{"formula": "cubic Y2O3", "sg": "Ia-3", "case": "germanium-germanium pair (Ge_Y–Ge_Y)", "xc": "HSE06", "remark": "some electrons of Ge_Y–Ge_Y(-4) may be the host's own; the host may rearrange around Ge_Y–Ge_Y(-4); some electrons of Ge_Y(-2) may be the host's own", "pair binding energy (Ge_Y^2- + Ge_Y^2- ⇌ (Ge_Y-Ge_Y)^4-, positive if bound) [eV]": 0.00}
{"formula": "α-quartz SiO2", "sg": "P3221", "case": "P on Si's site next to a vacancy of O", "xc": "PBE0", "pair binding energy (P_Si^+ + V_O^0 ⇌ (P_Si-V_O)^+, positive if bound) [eV]": 0.53, "pair binding energy (P_Si^0 + V_O^0 ⇌ (P_Si-V_O)^0, positive if bound) [eV]": 1.41}
{"formula": "monoclinic ZnGaInO4", "sg": "P2/m", "case": "hafnium-vacancy pair (Hf_In–V_In), ordered mixed crystal", "xc": "HSE06", "remark": "the host may rearrange around Hf_In–v_In(+1); Hf_In–v_In can rearrange into a lower defect; the host may rearrange around v_In(0)", "pair binding energy (Fermi energy at the valence band edge, positive if bound) [eV]": 0.66}
{"formula": "orthorhombic HfO2", "sg": "Pca2_1", "case": "tantalum-zirconium pair (Ta_Hf–Zr_Hf)", "xc": "HSE06", "remark": "some electrons of Ta_Hf–Zr_Hf(-5) may be the host's own; Ta_Hf–Zr_Hf(-5) may not be converged; some electrons of Ta_Hf(-5) may be the host's own; Ta_Hf(-5) may not be converged", "pair binding energy (Fermi energy at the conduction band edge, positive if bound) [eV]": -0.15}
{"formula": "zincite (ZnO)", "case": "chlorine-silicon pair (Cl_O–Si_Zn)", "xc": "r2SCAN", "pair binding energy (Cl_O^+ + Si_Zn^2+ ⇌ (Cl_O-Si_Zn)^3+, positive if bound) [eV]": -1.44}
{"formula": "baddeleyite (ZrO2)", "case": "hafnium-nitrogen pair (Hf_Zr–N_O)", "xc": "PBE0", "remark": "Hf_Zr–N_O(+5) may not be converged", "pair binding energy (Hf_Zr^0 + N_O^5+ ⇌ (Hf_Zr-N_O)^5+, positive if bound) [eV]": 0.02}
{"formula": "wurtzite BeO", "case": "vacancy-vacancy pair (V_Be–V_Be)", "xc": "PBE0", "remark": "v_Be–v_Be(-4) may not be converged; v_Be–v_Be can rearrange into a lower defect", "pair binding energy (V_Be^2- + V_Be^2- ⇌ (V_Be-V_Be)^4-, positive if bound) [eV]": -2.27}
{"formula": "α-Al2O3", "sg": "R-3c", "case": "carbon-nitrogen pair (C_Al–N_O)", "xc": "HSE06", "remark": "C_Al–N_O(-6) can rearrange into a lower defect; C_Al–N_O(-6) has rearranged away from the named sites; some electrons of C_Al–N_O(-6) may be the host's own; C_Al–N_O(-6) may not be converged; the host may rearrange around C_Al–N_O(-6); the host may rearrange around C_Al(-3)", "pair binding energy (Fermi energy at the conduction band edge, positive if bound) [eV]": -0.06}
{"formula": "sinoite (Si2N2O)", "case": "vacancy-vacancy pair (V_O–V_Si)", "xc": "HSE06", "remark": "the host may rearrange around v_O–v_Si(+2); a lower state of v_O–v_Si(+2) may be missing; a lower state of v_Si(+1) may be missing; v_Si can rearrange into a lower defect", "pair binding energy (Fermi energy at the valence band edge, positive if bound) [eV]": 3.12}
{"formula": "4H-SiC", "sg": "P6_3mc", "case": "phosphorus-scandium pair (P_Si–Sc_Si)", "xc": "HSE06", "pair binding energy (Fermi energy at the valence band edge, positive if bound) [eV]": 0.21, "pair binding energy (Fermi energy at mid-gap, positive if bound) [eV]": 0.52, "pair binding energy (Fermi energy at the conduction band edge, positive if bound) [eV]": 0.52, "pair binding energy (neutral pair from neutral constituents, positive if bound) [eV]": 3.19}
{"formula": "β-Si3N4", "sg": "P6_3/m", "case": "oxygen-silicon pair (O_N–Si_N)", "xc": "PBE0", "pair binding energy (O_N^+ + Si_N^+ ⇌ (O_N-Si_N)^2+, positive if bound) [eV]": -0.68, "pair binding energy (O_N^+ + Si_N^- ⇌ (O_N-Si_N)^0, positive if bound) [eV]": 0.73}
{"formula": "wurtzite AlN", "sg": "P63mc", "case": "Mg on Al's site next to O on N's site", "xc": "PBE0", "pair binding energy (Mg_Al^0 + O_N^+ ⇌ (Mg_Al-O_N)^+, positive if bound) [eV]": 0.57, "pair binding energy (Mg_Al^- + O_N^+ ⇌ (Mg_Al-O_N)^0, positive if bound) [eV]": 1.15}
{"formula": "monoclinic Ga2O3", "case": "indium-tin pair (In_Ga–Sn_Ga)", "xc": "HSE06", "pair binding energy (In_Ga^0 + Sn_Ga^+ ⇌ (In_Ga-Sn_Ga)^+, positive if bound) [eV]": -0.01}
{"formula": "bixbyite In2O3", "sg": "Ia-3", "case": "carbon-hydrogen pair (C_O–H_i)", "xc": "HSE06", "remark": "C_O–H_i(+7) may not be converged; C_O(+6) may not be converged", "pair binding energy (C_O^6+ + H_i^+ ⇌ (C_O-H_i)^7+, positive if bound) [eV]": -1.51}
{"formula": "h-BN", "sg": "P63/mmc", "case": "B on N's site next to C on N's site", "xc": "HSE06", "remark": "B_N–C_N(+3) may not be converged; B_N(+1) may not be converged", "pair binding energy (B_N^+ + C_N^+ + h⁺ ⇌ (B_N-C_N)^3+, positive if bound) [eV]": 2.06}
{"formula": "alpha-SnO", "sg": "P4/nmm", "case": "F on O's site next to N on O's site", "xc": "HSE06", "pair binding energy (Fermi energy at the valence band edge, positive if bound) [eV]": 0.28, "pair binding energy (Fermi energy at mid-gap, positive if bound) [eV]": 0.28, "pair binding energy (Fermi energy at the conduction band edge, positive if bound) [eV]": 0.28, "pair binding energy (neutral pair from neutral constituents, positive if bound) [eV]": 0.89}
{"formula": "α-quartz GeO2", "sg": "P3_121", "case": "fluorine-vacancy pair (F_O–V_Ge)", "xc": "HSE06", "remark": "a lower state of F_O–v_Ge(+2) may be missing; F_O–v_Ge can rearrange into a lower defect; v_Ge can rearrange into a lower defect", "pair binding energy (Fermi level at the host's own trapped hole's level, positive if bound) [eV]": 4.22}
{"formula": "diamond-cubic Ge", "case": "arsenic-arsenic pair (As_Ge–As_Ge)", "xc": "HSE06", "pair binding energy (As_Ge^+ + As_Ge^+ ⇌ (As_Ge-As_Ge)^2+, positive if bound) [eV]": -0.55, "pair binding energy (As_Ge^+ + As_Ge^+ + e⁻ ⇌ (As_Ge-As_Ge)^+, positive if bound) [eV]": -0.11, "pair binding energy (As_Ge^+ + As_Ge^+ + 2 e⁻ ⇌ (As_Ge-As_Ge)^0, positive if bound) [eV]": 0.19}
{"formula": "ZrHfO4", "sg": "Pc", "case": "lanthanum-tungsten pair (La_Zr–W_Hf), ordered mixed crystal", "xc": "HSE06", "remark": "the host may rearrange around La_Zr(+2)", "pair binding energy (Fermi level at the host's own trapped hole's level, positive if bound) [eV]": 0.00}
{"formula": "c-Si", "case": "carbon-phosphorus pair (C_Si–P_Si)", "xc": "HSE06", "pair binding energy (C_Si^0 + P_Si^+ ⇌ (C_Si-P_Si)^+, positive if bound) [eV]": -0.70, "pair binding energy (C_Si^0 + P_Si^+ + e⁻ ⇌ (C_Si-P_Si)^0, positive if bound) [eV]": -0.18, "pair binding energy (C_Si^0 + P_Si^+ + 2 e⁻ ⇌ (C_Si-P_Si)^-, positive if bound) [eV]": 0.10}
{"formula": "hexagonal La2O3", "sg": "P-3m1", "case": "Zr on La's site next to a vacancy of La", "xc": "HSE06", "remark": "the host may rearrange around Zr_La–v_La(0); the host may rearrange around v_La(-1)", "pair binding energy (Zr_La^+ + V_La^- ⇌ (Zr_La-V_La)^0, positive if bound) [eV]": 0.93}
{"formula": "zinc blende InP", "sg": "F-43m", "case": "magnesium-vacancy pair (Mg_In–V_In)", "xc": "HSE06", "remark": "Mg_In–v_In(0) can rearrange into a lower defect; the host may rearrange around Mg_In–v_In(0); Mg_In–v_In can rearrange into a lower defect; v_In can rearrange into a lower defect", "pair binding energy (Fermi energy at mid-gap, positive if bound) [eV]": 1.11}
{"formula": "rutile SnO2", "case": "gallium-nitrogen pair (Ga_Sn–N_O)", "xc": "PBE0", "remark": "Ga_Sn–N_O(+3) has rearranged away from the named sites; N_O(+4) may not be converged; the host may rearrange around N_O(+4)", "pair binding energy (Ga_Sn^- + N_O^4+ ⇌ (Ga_Sn-N_O)^3+, positive if bound) [eV]": 3.90}
{"formula": "wurtzite GaN", "case": "scandium-lithium pair (Sc_Ga–Li_i)", "xc": "r2SCAN", "pair binding energy (Sc_Ga^0 + Li_i^+ ⇌ (Sc_Ga-Li_i)^+, positive if bound) [eV]": 0.09}